Calculated properties

r2SCAN+U gives orthorhombic NiFeSnO₄ (No. 74) a total magnetic moment per formula unit of 0.00 μB.

DFT-PBEsol gives orthorhombic Ti₅MoFe₆ (No. 71) (remark: another spin order may be lower) a net moment per formula unit of 1.40 μB.

DFT (r2SCAN) gives hexagonal Sr₂CaAl₃Si₃ (No. 189) a total spin moment of 0.00 μB/formula unit.

r2SCAN+U gives monoclinic Sr₄MnO₅ (No. 5) a net magnetic moment of 0.00 μB/formula unit.